HSE06 hybrid DFT gives Pb$_4$CdS$_3$Se$_2$ in I4mm a unit cell volume of 533.3 Å³ and a number of formula units Z of 2.

DFT-LDA gives Zr$_6$FeS$_2$ in P$\bar{6}$2m a unit cell volume (9 atoms) of 155.1 Å³ and a volume per atom of 17.24 Å³.

GGA-PBE gives 15R-ZnS in R3m a unit cell volume (hexagonal axes, 30 atoms) of 605.7 Å³.

GGA-PBEsol predicts that SrLiSn in P$\bar{6}$m2 has a unit cell volume (Z = 1) of 82.61 Å³.